Computed values

r2SCAN with HSE06 band edges run on Mg2AsN3 in Cmc21, As on the N site (AsN), crystallographic site 8b, atomic coordinates (0.15, 0.19, 0.41) (remark: further charges may be stable) finished: transition level above valence band (+3/+2) = 0.10 eV, transition level below conduction band (+3/+2) = 4.00 eV, transition level above valence band (+2/+1) = 0.47 eV, transition level below conduction band (+2/+1) = 3.63 eV, transition level above valence band (+1/0) = 1.13 eV, transition level below conduction band (+1/0) = 2.97 eV
r2SCAN with hybrid band edges run on 4H-SiC/amorphous La0.8B0.2O1.5 interface (remark: a learned potential made the glass) finished: hole barrier = 1.933 eV
r2SCAN run on Y4Pt in I4/m finished: bulk modulus = 54 GPa
r2SCAN run on V2NiGe in P4/mmm finished: resistivity times mean free path along worst axis = 32.8 ×10⁻¹⁶ Ω m²
HSE06 run on C14H18Ag2I4N2 in P-1, C 1s core level finished: binding energy from the valence band top = 284.13 eV
r2SCAN run on Cs3Ca2PaO6 in C2/m finished: mean Bader charge (Cs) = 0.79 e, mean Bader charge (Ca) = 1.58 e, mean Bader charge (Pa) = 2.84 e, mean Bader charge (O) = -1.39 e
r2SCAN+rVV10 with HSE06 band edges run on bismuth diselenide in C2/m, Se vacancy (VSe), Wyckoff 4i, x = 0.39, y = 0, z = 0.93, growth conditions giving the defect its lowest formation energy finished: formation energy with Fermi level in mid gap = 0.96 eV
r2SCAN+rVV10 with HSE06 band edges run on Pm-3m HoHg(110) on Ama2 Sr2GeSe4(100), fit 2 (remark: this method failed a lab check: a barrier's change between two metals on one substrate; 4f levels left out) finished: electron barrier = 0.797 eV, hole barrier = 1.84 eV